{"compound": "rhombohedral LiSr₄In₃", "space_group": "#166", "method": "r2SCAN+rVV10", "unit cell volume (hexagonal axes) [Å³]": 802.3, "number of atoms in the cell": 24, "volume per atom [Å³]": 33.43}
{"compound": "Li2GeSe3", "space_group": "Cc", "method": "r2SCAN+rVV10", "unit cell volume [Å³]": 556.6, "number of atoms in the cell": 24}